Computed values

AuAlS₂ (R3̄m); AM05; unit-cell volume (hexagonal axes, 12 atoms): 231.0 Å³
BTe (Fmm2); LDA; unit-cell volume (Z = 8): 326.2 Å³; volume per atom: 20.39 Å³
TiCO₃ (P1̄); r²SCAN+U+rVV10; unit-cell volume (Z = 8): 470.0 Å³
ZrNbMo (I4mm); r2SCAN; unit-cell volume (6 atoms): 111.8 Å³
Ta2VCo2Ru (C2/m); r2SCAN; unit-cell volume: 164.0 Å³; number of atoms in the cell: 12; volume per atom: 13.66 Å³
SnTiPtSe₆ (R3); LDA (remark: doubtful: it relaxed to a cell whose proportions differ from the given one's by over 8%); unit-cell volume (hexagonal axes, 27 atoms): 588.1 Å³
Tm₂ZnS₄ (Pnma); r²SCAN+rVV10; unit-cell volume: 637.0 Å³; number of atoms in the cell: 28
pyrite-type MgTe2 (Pa-3); r²SCAN+rVV10; unit-cell volume (12 atoms): 349.6 Å³
TiHfMoC3 (Imm2); PET-OMAD-S (machine-learned potential); unit-cell volume: 128.5 Å³; number of formula units Z: 2
MgHgSeTe (Pmm2); PBE; unit-cell volume: 128.3 Å³; number of formula units Z: 1
Nb₅Mn (Cmmm); PBEsol; unit-cell volume: 195.6 Å³; number of atoms in the cell: 12
TiRh₄Zn₂Ge (P4/mmm); r²SCAN+D3(BJ); unit-cell volume (Z = 1): 107.1 Å³